Simulation summary

r²SCAN+rVV10 run on Hg5(SO4)S4 (space group P1, no. 1) finished: conventional cell volume (28 atoms) = 551.3 Å³
r²SCAN+U run on Cr7IrTa8O32 (space group P1, no. 1) finished: volume of the conventional unit cell (48 atoms) = 525.1 Å³
r2SCAN run on NbMn2NiP2 (space group Pmc2_1, no. 26) finished: volume of the conventional unit cell (12 atoms) = 153.1 Å³
MACE-MPA-0 (machine-learned potential) run on CaTe (space group P63/mmc) finished: conventional cell volume (Z = 2) = 160.6 Å³
PBE0 run on AgHf14ZrO32 (space group P1, no. 1) finished: unit cell volume = 556.3 Å³, number of formula units Z = 1
r²SCAN+rVV10 run on LiO2Cl (space group Cmcm, no. 63) finished: cell volume = 213.5 Å³, number of atoms in the cell = 16
HSE06 run on Ac3GaO6 (space group P2_1/c, no. 14) finished: volume of the unit cell (20 atoms) = 313.8 Å³
r²SCAN+rVV10 run on ordered Sr0.75Ca0.25S (space group Cmmm, no. 65) finished: volume of the conventional unit cell = 418.2 Å³, number of atoms in the cell = 16
LDA run on TaGe (space group P6_3/mmc, no. 194) finished: cell volume (Z = 2) = 83.83 Å³
rVV10 run on ScAs3Se6 (space group R3m, no. 160) finished: volume of the conventional unit cell (hexagonal axes, 30 atoms) = 727.0 Å³
PBEsol run on InSbS2 (space group R-3m, no. 166) finished: unit-cell volume (hexagonal axes, 12 atoms) = 291.0 Å³
WC run on Mg4NiPd2Ag (space group R-3m, no. 166) finished: unit cell volume (hexagonal axes, Z = 3) = 376.9 Å³
r2SCAN run on filled skutterudite PrRu4Sb12 finished: unit cell volume = 813.3 Å³, number of atoms in the cell = 34, volume per atom = 23.92 Å³
optB88-vdW run on L12 MgAg3 (space group Pm-3m) finished: cell volume = 71.51 Å³, number of atoms in the cell = 4
PET-OMat-S (machine-learned potential) run on IrCo4 (space group I4/mmm, no. 139) finished: unit cell volume = 117.0 Å³, number of formula units Z = 2
PBEsol run on HgZnOSe (space group P3m1) finished: cell volume V = 75.24 Å³, number of formula units Z = 1
HSE06 run on TaSb3O7 (space group C222_1, no. 20) finished: cell volume = 661.8 Å³, number of formula units Z = 4
HSE06 run on cubic KNbO3 finished: unit cell volume (5 atoms) = 63.05 Å³
PBEsol run on ZnB12O14(OH)10 (space group P2_1/c, no. 14) finished: conventional cell volume = 835.7 Å³, number of atoms in the cell = 94, volume per atom = 8.890 Å³
r2SCAN run on NiInSn (space group F-43m, no. 216) finished: unit cell volume = 234.6 Å³, number of formula units Z = 4
PBEsol run on Lu2OS2 (space group P2_1/c, no. 14) finished: cell volume V = 353.8 Å³, number of formula units Z = 4
r²SCAN+rVV10 run on PbPtCl6 (space group R-3, no. 148) finished: volume of the conventional unit cell (hexagonal axes) = 603.4 Å³, number of atoms in the cell = 24, volume per atom = 25.14 Å³
optB86b-vdW run on BaMn2Sb2 (space group I4/mmm, no. 139) finished: unit cell volume (Z = 2) = 262.1 Å³, volume per atom = 26.21 Å³
r2SCAN run on ZrTiMn2Ge2 (space group Pmc2_1, no. 26) finished: volume of the unit cell = 193.8 Å³, number of formula units Z = 2
r2SCAN run on Hf2Ta3Sb4 (space group Cm) finished: volume of the unit cell (Z = 2) = 399.7 Å³
r²SCAN+rVV10 run on LaCdPSe (space group P3m1, no. 156) finished: cell volume V = 110.6 Å³, number of formula units Z = 1, volume per atom = 27.64 Å³
MS-B86bl run on Pd9Al2Cd (space group P-3m1, no. 164) finished: unit cell volume = 178.6 Å³, number of formula units Z = 1, volume per atom = 14.88 Å³
r²SCAN+D3(BJ) run on Mo2SSe3 (space group P3m1, no. 156) finished: cell volume V = 118.6 Å³, number of formula units Z = 1, volume per atom = 19.77 Å³
PET-OMAD-S (machine-learned potential) run on La2PtZnSi2 (space group P-6m2, no. 187) finished: volume of the conventional unit cell (6 atoms) = 130.5 Å³, volume per atom = 21.75 Å³
MACE-MPA-0 (machine-learned potential) run on SnGe2SeTe2 (space group P3m1, no. 156) finished: cell volume V (6 atoms) = 171.9 Å³
MACE-MPA-0 (machine-learned potential) run on Li6UO6 (space group R-3m) finished: conventional cell volume (hexagonal axes) = 466.0 Å³, number of atoms in the cell = 39, volume per atom = 11.95 Å³
r2SCAN run on TaNb2Mn (space group I4/mmm) finished: unit-cell volume = 257.9 Å³, number of formula units Z = 4